Calculated properties

Within DFT (r2SCAN), orthorhombic La2Ru3 (space group Cmce) is found to have a per-atom electron population of the occupied La(5d) states of 2.1, a band center ε_5d − EF of occupied La states of -2.30 eV, a per-atom electron population of the occupied La(4f) states of 0.2, a band center ε_4f − EF of occupied La states of -1.69 eV, a per-atom electron population of the occupied Ru(4d) states of 7.3 and a band center ε_4d − EF of occupied Ru states of -2.45 eV. Within GAM, trigonal Mg7In2 (space group P-31m) is found to have a heat of formation of 0.00 eV per atom. Within DFT (r2SCAN), the 119Sn Mössbauer spectrum of tetragonal La2Ga2Sn (space group P4/mbm) is found to have a chemical isomer shift of tin relative to SnO2 or CaSnO3 of 1.91 mm/s, an electric quadrupole splitting at the tin nucleus of 1.27 mm/s, a Vzz(Sn) of -15.3 ×10²¹ V/m² and a η of the EFG at Sn of 0.00. Within DFT (r2SCAN), LiLuO2 (space group I41/amd) is found to have a D_calc of 7.46 g cm⁻³, a decomposition energy (negative if stable) of 8 meV per atom and a cohesive energy Ec of 6.03 eV per atom. Fm-3m Rb2Te(110) on F-43m BAs(110) was studied in r2SCAN+rVV10 with HSE06 band edges, where its valence band offset Ev(Rb2Te) − Ev(BAs) equals -1.06 eV and its conduction band offset Ec(Rb2Te) − Ec(BAs) equals -0.296 eV. Interstitial Na in amorphous ZrSiO4 (mean over sites) was studied in DFT (r2SCAN) (remark: the same calculation in HSE06 failed its lab check; a learned potential made the glass), where its (1+/0) charge transition level above the VBM equals 3.89 eV. Within BLYP, kyanite (Al2SiO5) is found to have a computed width of the largest electronic gap close to EF of 6.006 eV and a computed E_LUMO − E_HOMO of 6.006 eV. In experiments on it, the band gap is 9.4 eV (kyanite, 300 K, normal-incidence specular reflectance). chalcopyrite CuAlTe2(001) on top of tetragonal CdZnTe2(001) [zincblende (100)] was studied in r2SCAN+rVV10 with dielectric-dependent hybrid r2SCAN band edges (remark: not checked against measurements), where its valence band offset Ev(CuAlTe2) − Ev(CdZnTe2) equals 0.46 eV and its conduction band offset Ec(CuAlTe2) − Ec(CdZnTe2) equals 0.88 eV. Within DFT (r2SCAN), SrCuF5 (space group C2/c) is found to have a maximum sphere-projected spin moment of 1.19 Bohr magnetons, an avg. spin splitting (VBM − 1 eV to VBM) of 0.022 eV, a mean spin splitting ⟨ΔEs⟩ of the empty bands (lowest 1 eV) of 0.002 eV and an energy difference E_non-AM − EAM between the most stable non-altermagnetic and altermagnetic orders of 0.0 meV per magnetic atom. Within r2SCAN+rVV10, orthorhombic Sr4BiSe2 (space group Cmcm) is found to have a computed band gap of 0.39 eV. Within PET-MAD-S 1.6 (machine-learned potential), L12 ZrRh3 is found to have a minimum optical phonon frequency ω_min at the Γ point (imaginary modes negative) of 158.7 cm-1. Within r2SCAN+rVV10, amorphous Al75La18Hf7 oxide (remark: a learned potential made the glass) is found to have a material density of 4.467 g cm⁻³, a Young's modulus of 128.477 GPa, a mean cationic coordination number ⟨CN⟩ of 5.198, an avg. bond length of 2.023 angstrom and an energy of formation from the elements of -3.380 eV per atom. monoclinic Y2Si2O7(010) on top of cubic Mg2Sn(110) was studied in r2SCAN+rVV10 with HSE06 band edges, where its valence band offset Ev(Y2Si2O7) − Ev(Mg2Sn) equals -4.70 eV and its conduction band offset Ec(Y2Si2O7) − Ec(Mg2Sn) equals 1.87 eV. N vacancy in C17H17ClN2O3 (space group P-1) (site 2i at 0.46 0.76 0.42) was studied in hybrid DFT (HSE06), where its (1+/0) charge transition level above the VBM equals 2.22 eV, its donor ionization energy (1+/0) equals 1.26 eV, its acceptor ionization energy (0/1−) equals 2.61 eV and its (0/1−) charge transition level below the CBM equals 0.87 eV. LiK2F6 (space group P-62m) was studied in DFT (r2SCAN), where its density of states within about 0.2 eV of the Fermi energy equals 1.736 states/eV per atom. Within hybrid DFT (HSE06), trigonal Y2Ag2Te3Se (space group P-3m1) is found to have a V/N of 27.9 Å³/atom.